Calculated properties

La4InGa3 (R-3m), (11-20) surface, 13.3 Å film; DFT-r2SCAN (remark: doubtful: the cell's symmetry or starting geometry may have kept it from a lower structure); slab thickness d between the centres of the outermost atoms 11.13 Å